Calculated properties

Crystal & Symmetry & Functional & Remark & Result \\
\hline
In1 Pd1 Rh1 Zr1 & #216 & DFT (r2SCAN) & - & ΔE_hull 40 meV/atom; cohesive energy 5.17 eV per atom; density of states at the Fermi level 0.65 per eV per atom; band value of the electronic specific heat coefficient 6.16 mJ/(mol K²); ρ 9.91 g/cm³ \\
Hf3TiCN3 & Pmmm & PBEsol+DMFT & - & Sommerfeld coefficient γ 8.232 mJ/(mol K²) \\
Mn1 Rh2 W1 & #123 & DFT (r2SCAN) & - & ΔE_hull 131 meV/atom; cohesive energy 5.70 eV per atom; density of states at the Fermi level 0.77 per eV per atom; band value of the electronic specific heat coefficient 7.24 mJ/(mol K²); ρ 13.13 g/cm³; formation energy with SOC -0.173 eV per atom \\
C2 Cu1 Rb1 & #131 & DFT (r2SCAN) & - & vibrational entropy at 50 K 27.6 J/(mol K); vibrational entropy at 100 K 57.2 J/(mol K); vibrational entropy at 200 K 100.0 J/(mol K); vibrational entropy at 298 K 130.4 J/(mol K); vibrational entropy at 600 K 190.0 J/(mol K); vibrational entropy at 1000 K 236.8 J/(mol K) \\
ZrFe6P4 & P-6m2 & DFT (r2SCAN) & - & ΔE_hull 45 meV/atom; cohesive energy 4.82 eV per atom; density of states at the Fermi level 0.17 per eV per atom; band value of the electronic specific heat coefficient 4.4 mJ/(mol K²); ρ 6.97 g/cm³ \\
CrIr & Pmma & PBEsol+DMFT & - & Sommerfeld coefficient γ 5.014 mJ/(mol K²) \\
63SiO₂·14CaO·12ZnO·11ZrO₂ glass & - & r2SCAN+rVV10 & a learned potential made the glass & vibrational entropy at 300 K 2.00 k_B per atom; zero-point energy 90.8 meV/atom \\
La2 Pd2 Se1 & #166 & r2SCAN+rVV10 & - & ΔE_hull 77 meV/atom; cohesive energy 5.35 eV per atom; density of states at the Fermi level 0.12 per eV per atom; band value of the electronic specific heat coefficient 1.40 mJ/(mol K²); ρ 7.35 g/cm³ \\
Bi3 O7 Pd1 & #20 & DFT (r2SCAN) & - & ΔE_hull 62 meV/atom; cohesive energy 3.79 eV per atom; density of states at the Fermi level 0.42 per eV per atom; band value of the electronic specific heat coefficient 10.9 mJ/(mol K²); ρ 9.10 g/cm³; formation energy with SOC -0.852 eV per atom \\
Nb2 Ni1 Sn1 & #123 & DFT (r2SCAN) & - & ΔE_hull 111 meV/atom; cohesive energy 5.34 eV per atom; density of states at the Fermi level 0.84 per eV per atom; band value of the electronic specific heat coefficient 7.92 mJ/(mol K²); ρ 9.03 g/cm³; formation energy with SOC -0.149 eV per atom \\
Sr2LuNbO6 & P21/c & DFT (r2SCAN) & - & constant-volume heat capacity at 50 K 42 J/(mol K); constant-volume heat capacity at 100 K 102 J/(mol K); constant-volume heat capacity at 200 K 172 J/(mol K); constant-volume heat capacity at 298 K 204 J/(mol K); constant-volume heat capacity at 600 K 236 J/(mol K); constant-volume heat capacity at 1000 K 244 J/(mol K) \\
ordered Mg₀.₅Zn₀.₅S & #33 & first-order quasi-harmonic phonons in HSE06 (with r2SCAN's k-mesh correction) & - & average linear thermal expansion coefficient at 300 K (HSE06) 6.5 ppm/K; average linear CTE (300–1000 K, HSE06) 7.5 ppm/K; HSE06 Grüneisen parameter γ at 300 K 0.74; (∂P/∂T)_V at 300 K (HSE06) 1.28 MPa/K; HSE06-calculated bulk modulus in the Reuss approximation at T = 300 K 64.7 GPa; heat capacity at constant pressure at 300 K by HSE06 44.8 J/(mol K) \\